* Cd1 Cu2 Ge1 Se2 Te2 (C2, no. 5): SevenNet-l3i5 (machine-learned potential) lowest zone-center optical phonon frequency (negative if imaginary) 43.07 cm^-1
* Ca1 O6 Ta2 (P-31m, no. 162): PET-OMAD-S (machine-learned potential) lowest zone-center optical phonon frequency (negative if imaginary) 27.16 cm^-1